First-principles data

a dielectric-dependent hybrid + spin-orbit coupling gives the LaGaO₃–KNbO₃ heterointerface, pseudomorphic on SrTiO₃(001) a band offset VBM(first layer) − VBM(second layer) of -0.061 eV, a computed Eg(first layer) of 5.777 eV and a computed Eg(second layer) of 2.983 eV.

HSE06 + spin-orbit coupling predicts that Al0.6875Ga0.3125N/GaN on GaN(10−10) (remark: this method failed a lab check: barrier for holes) has a band offset VBM(first layer) − VBM(second layer) of -0.360 eV.

HSE06 + spin-orbit coupling gives In0.4375Al0.5625As0.0625P0.9375/GaAs on GaAs(001) a band offset VBM(first layer) − VBM(second layer) of -0.728 eV, a computed Eg(first layer) of 2.147 eV and a computed Eg(second layer) of 1.304 eV.

a dielectric-dependent hybrid + spin-orbit coupling gives Ba0.5Sr0.5HfO3/SrHfO3 on SrHfO3(001) a band offset VBM(first layer) − VBM(second layer) of 0.052 eV, a computed Eg(first layer) of 6.010 eV and a computed Eg(second layer) of 6.437 eV.

a dielectric-dependent hybrid + spin-orbit coupling predicts that the β-Ga₁.₇₅In₀.₂₅O₃–β-AlGa₀.₅In₀.₅O₃ heterointerface, pseudomorphic on β-Ga₂O₃(010) (remark: this method failed a lab check: barrier for holes) has a band offset VBM(first layer) − VBM(second layer) of 0.031 eV.

a dielectric-dependent hybrid + spin-orbit coupling gives the BaTi0.75Sn0.25O3–BaTiO3 heterointerface, pseudomorphic on BaTi0.75Sn0.25O3(001) a band offset VBM(first layer) − VBM(second layer) of -0.318 eV, a computed Eg(first layer) of 3.47 eV and a computed Eg(second layer) of 3.14 eV.

a dielectric-dependent hybrid + spin-orbit coupling predicts that the YSc₀.₅Al₀.₅O₃–Na₀.₅K₀.₅TaO₃ heterointerface, pseudomorphic on SrTiO₃(001) has a band offset VBM(first layer) − VBM(second layer) of 0.085 eV, a computed Eg(first layer) of 6.756 eV and a computed Eg(second layer) of 4.009 eV.

HSE06 + spin-orbit coupling predicts that the GaAs–Zn₀.₈₁₂₅Mg₀.₁₈₇₅S₀.₄₃₇₅Se₀.₅₆₂₅ heterointerface, pseudomorphic on GaAs(110) has a band offset VBM(first layer) − VBM(second layer) of 1.329 eV, a computed Eg(first layer) of 1.304 eV and a computed Eg(second layer) of 2.699 eV.

a dielectric-dependent hybrid + spin-orbit coupling predicts that Ba0.5Sr0.5Zr0.5Hf0.5O3/LaScO3 on LaScO3(001) has a band offset VBM(first layer) − VBM(second layer) of -0.476 eV, a computed Eg(first layer) of 5.793 eV and a computed Eg(second layer) of 6.168 eV.

a dielectric-dependent hybrid + spin-orbit coupling predicts that the β-In₀.₅Al₁.₅O₃–β-Al₀.₇₅In₀.₅Ga₀.₇₅O₃ heterointerface, pseudomorphic on β-Al₀.₇₅In₀.₅Ga₀.₇₅O₃(010) (remark: this method failed a lab check: barrier for holes) has a band offset VBM(first layer) − VBM(second layer) of -0.241 eV.